First-principles data

1. Mg4S2SeTe in Amm2: SCAN cell volume (16 atoms) 413.3 Å³, volume per atom 25.83 Å³
2. HfNbC2 in Pmmn: DFT-PBE conventional cell volume 94.82 Å³, number of atoms in the cell 8
3. Ba3Ti2SnO9 in Cmmm: PBEsol+U cell volume 398.2 Å³, number of atoms in the cell 30
4. Pd4S (tetrapalladium sulfide) in P-421c: PET-MAD-S 1.6 (machine-learned potential) volume of the conventional unit cell (Z = 2) 150.0 Å³
5. LiYB2C6 in P-6m2: DFT-r2SCAN volume of the unit cell 99.30 Å³, number of atoms in the cell 10
6. Be2(BO3)I in R-3c: DFT-r2SCAN volume of the conventional unit cell (hexagonal axes) 613.2 Å³, number of atoms in the cell 42
7. CsRbSnS3 in C2/m: r²SCAN+rVV10 cell volume V 811.4 Å³, number of atoms in the cell 24
8. Ag2SnSbS4 in P2/m: DFT-PBEsol volume of the unit cell 159.6 Å³, number of atoms in the cell 8, volume per atom 19.95 Å³